Simulation summary

ordered Hf0.5Ti0.5Ni (P2_1/m, #11) by DFT (r2SCAN) => field gradient Vzz (Hf) -5.82 ×10²¹ V/m², field gradient's asymmetry (Hf) 0.29, quadrupole coupling size (Hf) 474 MHz, highest NQR line (Hf) 101 MHz, field gradient Vzz (Ti) 1.46 ×10²¹ V/m², field gradient's asymmetry (Ti) 0.56